DFT (r2SCAN) gives LiTlIrF6 [C2/c] (remark: Some of its fitted couplings may be false, so none of these values can be relied on) a paramagnetic Curie temperature θp of -1.3 K.
r²SCAN+U+rVV10 predicts that Mg3VBr8 [R-3m] has a paramagnetic Curie temperature θp of -6.8 K.